TiMnAl2 (P4/mmm, No. 123) by DFT (r2SCAN) → conventional cell volume (Z = 1) 60.49 Å³, volume per atom 15.12 Å³
CeYIr6B4 (P6/mmm) by DFT-PBEsol → volume of the conventional unit cell 159.6 Å³, number of atoms in the cell 12
Ta3C2N (P3m1, No. 156) by DFT (r2SCAN) → volume of the conventional unit cell 131.8 Å³, number of formula units Z 2, volume per atom 10.98 Å³
CaAuZn2Pb (I4mm, No. 107) by optB88-vdW → cell volume (Z = 2) 229.4 Å³
CsCu2NbTe4 (Pna21, No. 33) by r²SCAN+rVV10 → volume of the conventional unit cell 1014 Å³, number of atoms in the cell 32
TaTiRu3 (Cmcm, No. 63) by DFT (r2SCAN) → conventional cell volume 299.7 Å³, number of formula units Z 4, volume per atom 14.98 Å³
Ta3Sb2 (R-3m, No. 166) by MACE-MPA-0 (machine-learned potential) → volume of the unit cell (hexagonal axes) 618.8 Å³, number of atoms in the cell 30
Ag16Zn8FeSn7Te8S24 (Cm) by r²SCAN+rVV10 → unit cell volume (128 atoms) 3091 Å³
Ca2SiB7 (Cmmm) by DFT (r2SCAN) → volume of the conventional unit cell 1482 Å³, number of formula units Z 12
FeCo2PdB4 (P-1, No. 2) by hybrid DFT (HSE06) → unit cell volume 130.1 Å³, number of atoms in the cell 16
YRu2O6 (Pbcn, No. 60) by DFT (r2SCAN) → volume of the conventional unit cell 412.6 Å³, number of formula units Z 4
Ga4SnO8 (C2/m) by MACE-MPA-0 (machine-learned potential) → volume of the unit cell (Z = 2) 312.8 Å³, volume per atom 12.03 Å³
Ba4CuAgIn2O8 (I4/mmm) by MACE-MPA-0 (machine-learned potential) → unit cell volume 655.6 Å³, number of formula units Z 2
Heusler HfPd2Sn (Fm-3m, No. 225) by TPSS → unit cell volume (16 atoms) 281.8 Å³
Ge2C (Imm2, No. 44) by GFN1-xTB (tight binding) → cell volume (12 atoms) 192.6 Å³, volume per atom 16.05 Å³
Sn4HfZr3S12 (Pm) by PET-OMAD-S (machine-learned potential) → cell volume V 460.9 Å³, number of formula units Z 1